{"formula": "TaPd3Pt4", "sg": "I4/mmm", "xc": "r²SCAN", "magnetic moment [μB per formula unit]": 0.00}
{"formula": "MgMnO2", "sg": "R-3m", "xc": "LDA", "remark": "not the ground state", "net magnetic moment [μB per formula unit]": 4.99}
{"formula": "SrCuAsF7", "sg": "P63mc", "xc": "r²SCAN", "M_tot per f.u. [μB]": 0.00}
{"formula": "elpasolite Rb2NaCrF6", "xc": "HISS", "total magnetic moment per formula unit [μB]": 3.0}